{"formula": "monoclinic In₂Se₂S", "sg": "C2/m", "case": "S on the In site, atomic position 4i: 0.12, 0, 0.44", "xc": "r2SCAN+rVV10 with HSE06 band edges", "remark": "The perfect crystal gains by a distortion that a defect or a carrier set off in another calculation, so it is probably unstable at 0 K, and these numbers are for the undistorted form", "number of singly occupied orbitals in the +1 charge state": 0.00, "number of singly occupied orbitals in the 0 charge state": 1, "number of singly occupied orbitals in the -1 charge state": 0.00}
{"formula": "InGaS3", "sg": "Cmc21", "case": "interstitial S", "xc": "r2SCAN+rVV10 with HSE06 band edges", "number of singly occupied orbitals in the +2 charge state": 0.00, "number of singly occupied orbitals in the +1 charge state": 1, "number of singly occupied orbitals in the 0 charge state": 0.00, "number of singly occupied orbitals in the -2 charge state": 0.00}
{"formula": "tetragonal ordered Mg₀.₅Zn₀.₅Se", "sg": "I4̄2d", "case": "Zn vacancy defect", "xc": "r2SCAN+rVV10 with HSE06 band edges", "remark": "further charges may be stable", "number of singly occupied orbitals in the +2 charge state": 0.00, "number of singly occupied orbitals in the -1 charge state": 1, "number of singly occupied orbitals in the -2 charge state": 0.00}
{"formula": "rhombohedral RbZn₂(BO₃)Cl₂", "sg": "R32", "case": "Li dopant on a Zn site", "xc": "r2SCAN with HSE06 band edges", "remark": "further charges may be stable", "number of singly occupied orbitals in the 0 charge state": 1, "number of singly occupied orbitals in the -1 charge state": 0.00}
{"formula": "tetragonal Ag₂MgSiTe₄", "sg": "I4̄2m", "case": "vanadium dopant on a Mg site", "xc": "r2SCAN+rVV10 with HSE06 band edges", "remark": "further charges may be stable", "number of singly occupied orbitals in the +1 charge state": 2, "number of singly occupied orbitals in the 0 charge state": 3}
{"formula": "rhombohedral SrAl₂Sb₂O₇", "sg": "R32", "case": "Te dopant on a Sb site", "xc": "r2SCAN with HSE06 band edges", "number of singly occupied orbitals in the +1 charge state": 0.00, "number of singly occupied orbitals in the 0 charge state": 1, "number of singly occupied orbitals in the -1 charge state": 0.00, "number of singly occupied orbitals in the -2 charge state": 1, "number of singly occupied orbitals in the -3 charge state": 0.00}
{"formula": "monoclinic Sr₂InNbO₆", "sg": "P2₁/c", "case": "F dopant on an O site, 4e site (0.26, 0.73, 0.46)", "xc": "r2SCAN with HSE06 band edges", "remark": "further charges may be stable", "number of singly occupied orbitals in the +1 charge state": 0.00, "number of singly occupied orbitals in the 0 charge state": 1}
{"formula": "triclinic Pb₆B₁₀O₂₁", "sg": "P1̄", "case": "Pb vacancy defect, atomic position 2i: 0.34, 0.14, 0.7", "xc": "r2SCAN with HSE06 band edges", "remark": "further charges may be stable", "number of singly occupied orbitals in the -1 charge state": 1, "number of singly occupied orbitals in the -2 charge state": 0.00}
{"formula": "cubic Ag₃TaS₄", "sg": "P4̄3m", "case": "P dopant on a S site", "xc": "r2SCAN+rVV10 with HSE06 band edges", "number of singly occupied orbitals in the 0 charge state": 1, "number of singly occupied orbitals in the -1 charge state": 0.00}
{"formula": "monoclinic Sr₆Y₂Al₄O₁₅", "sg": "C2", "case": "O vacancy defect, 4c (0.07, 0.61, 0.69)", "xc": "r2SCAN with HSE06 band edges", "remark": "further charges may be stable; From another starting structure this defect rearranged the whole cell, so a lower form exists, its energies are upper limits, and its levels may be wrong", "number of singly occupied orbitals in the +2 charge state": 0.00, "number of singly occupied orbitals in the +1 charge state": 1, "number of singly occupied orbitals in the 0 charge state": 0.00}
{"formula": "rhombohedral ZnPtF₆", "sg": "R3̄", "case": "Zn on the Pt site", "xc": "r2SCAN with HSE06 band edges", "remark": "further charges may be stable", "number of singly occupied orbitals in the -1 charge state": 1, "number of singly occupied orbitals in the -2 charge state": 0.00}
{"formula": "tetragonal AgIn₅Se₈", "sg": "P4̄2m", "case": "Ag vacancy defect", "xc": "r2SCAN+rVV10 with HSE06 band edges", "remark": "further charges may be stable", "number of singly occupied orbitals in the 0 charge state": 1, "number of singly occupied orbitals in the -1 charge state": 0.00}